compound, space group, functional, volume of the unit cell (8 atoms) [Å³]
ordered Mg₀.₂₅Cd₀.₅Zn₀.₂₅S, Pm, PET-OMat-S (machine-learned potential), 190.9